Simulation summary

When lacunar spinel GaMo4S8 (space group F-43m) is calculated with time-dependent r2SCAN, the position of the main maximum of −Im(1/ε) in TD-DFT is 23.1 eV.